Ar₂AgBiF₆ (Fm3̄m) was studied in DFT-r2SCAN, where its unit-cell volume equals 690.8 Å³, its number of atoms in the cell equals 40 and its volume per atom equals 17.27 Å³.